Simulation summary

| Formula | Symmetry | Method | net spin moment [μB/atom] |
|---|---|---|---|
| Tl2Te3 | Cc | r²SCAN+rVV10 | 0.00 |
| Cs3Sb7 | R-3 | r²SCAN+rVV10 | 0.00 |
| Nb2CSe2 | P3m1 | r²SCAN+rVV10 | 0.00 |
| GaRuY₄ | P2₁/m | r2SCAN | 0.00 |
| CuNa₂N | Pbcm | HSE06 | 0.00 |
| TcTi₄ | Pmmn | r2SCAN | 0.00 |
| Bi₂Na₅H | Immm | r2SCAN | 0.00 |
| Mn5(SO4)6 | P-1 | r2SCAN | 0.00 |